Crystal	Symmetry	Functional	Cell volume [Å³]	Number of formula units Z	Volume per atom [Å³]
hexagonal Hf2Zr2WC5	No. 194	r²SCAN	243.2	2	12.16